Computed values

- K₅AuO₂Br₂ (space group Pbam, orthorhombic): r2SCAN+rVV10 quadrupole coupling size (Br) 11.9 MHz, highest NQR line (Br) 6.10 MHz
- NiAu₇ (space group Fm3̄m, cubic): OFR2 formation energy 0.06 eV per atom
- In4SnBi (space group Pmma): r2SCAN reflectance (450 nm) 83 %, reflectance (550 nm) 82 %, reflectance (633 nm) 80 %, reflectance (650 nm) 80 %
- Rb2LaGdO4 (space group P-3m1): HSE06 computed least direct gap 5.04 eV
- MgHg₃S₄ (space group R3m, rhombohedral), +4.5% biaxial strain parallel to (112̄0): HSE06 computed smallest direct gap 0.650 eV
- MgInSnBi (space group P4mm): RPA@r2SCAN (remark: doubtful: it includes the strain energy of another functional's geometry) formation energy -0.04 eV per atom
- Sr₃MgNb₂O₉ (space group P3̄m1, trigonal): r2SCAN hole mass (in the ab plane) 1.9 m_e, hole mass (along c) 1.9 m_e
- ZrTiPd (space group P4/nmm, tetragonal): HSE06 (remark: without LO-TO splitting) highest zone-center phonon frequency 305 cm⁻¹
- C17H19ClO (space group P-1): r2SCAN+rVV10 electrons per atom (filled shells, C 2p) 2.9, band centre from the valence band top (filled shells, C 2p) -4.25 eV, electrons per atom (filled shells, H 1s) 0.7, band centre from the valence band top (filled shells, H 1s) -5.13 eV, electrons per atom (filled shells, O 2p) 4.8, band centre from the valence band top (filled shells, O 2p) -3.63 eV
- LaTi₂Ga₂ (space group I4/mmm, tetragonal): PBEsol density of states within about 0.2 eV of the Fermi level 1.133 states/eV per atom, spin polarisation near the Fermi level 7.79 %, largest spin moment on one atom 0.589 μB
- Rb₂Zn₃O₄ (space group C2/c, monoclinic): r2SCAN nearest neighbours (Zn–O) 1.95 Å, nearest neighbours (Rb–O) 2.78 Å
- Ba₂VAsO₇ (space group P1̄, triclinic), disordered solid solution: HSE06 computed band gap with spin-orbit coupling 5.25 eV